Calculated properties

NiSe (R-3m)
functional: optB86b-vdW
remark: doubtful: it includes the strain energy of another functional's geometry
formation energy: -0.26 eV/atom
expt.: NiSe (phase not stated): formation enthalpy -14.1 kcal/mol (298 K)

CNTaZr (Pmm2)
functional: DFT-PBEsol
formation energy: -1.17 eV/atom

InRh2Si (Pmmn)
functional: DFT-r2SCAN
formation energy: -0.69 eV/atom

BrCsI (C2/m), 100% unlike-species pairs, C2/m ordering
functional: DFT-HSE06
formation energy: -1.34 eV/atom

FeOSeSr (Pnma)
functional: DFT-r2SCAN
formation energy: -1.83 eV/atom

Ca2Sn3Zn (P63/mmc)
functional: DFT-r2SCAN
formation energy: -0.54 eV/atom

C3FeNi2Tb3 (Cccm)
functional: DFT-r2SCAN
formation energy: -0.43 eV/atom

PbMnMgF6 (P312)
functional: rSCAN
remark: doubtful: it includes the strain energy of another functional's geometry
formation energy: -3.14 eV/atom

Cl6Cs2MnZn (Fm-3m)
functional: r²SCAN+U+rVV10
formation energy: -1.86 eV/atom

SbScY (I4/mmm)
functional: DFT-HSE06
remark: doubtful: it includes the strain energy of another functional's geometry
formation energy: -0.99 eV/atom

Ir3Rh3Zr2 (Pmmm)
functional: DFT-r2SCAN
formation energy: -0.77 eV/atom

AuNaO2 (C2/m)
functional: DFT-HSE06
remark: doubtful: it includes the strain energy of another functional's geometry
formation energy: -0.74 eV/atom

Gd5O12Y3 (C2/c)
functional: DFT-r2SCAN
formation energy: -3.78 eV/atom

C3Mo2Si3W4 (P3m1)
functional: DFT (LDA)
formation energy: -0.15 eV/atom

PSe5Y5 (C2/m)
functional: r²SCAN+rVV10
formation energy: -2.15 eV/atom

PbxZn1−xSe (x = 0.933) (Fm-3m), random substitutional alloy
functional: r²SCAN+rVV10
formation energy: -0.65 eV/atom

CGaV3 (Cmcm)
functional: DFT-r2SCAN
formation energy: -0.49 eV/atom

La4Sc (R-3m)
functional: PET-MAD-S 1.6 (machine-learned potential)
formation energy: 0.07 eV/atom

Cu2InPr (Fm-3m)
functional: DFT-r2SCAN
formation energy: -0.31 eV/atom

Ag2BaCs2I6 (C2/m)
functional: r²SCAN+rVV10
formation energy: -1.25 eV/atom

In3Bi3Te5Se (Cm)
functional: DFT-r2SCAN
formation energy: -0.27 eV/atom

Ga2RuZr (P21/m)
functional: DFT-r2SCAN
formation energy: -0.56 eV/atom

CoHg2Ni (P4/mmm)
functional: TM
remark: not the ground state
formation energy: 0.26 eV/atom

Li2La3CmSb2O12 (P1)
functional: DFT-r2SCAN
formation energy: -2.83 eV/atom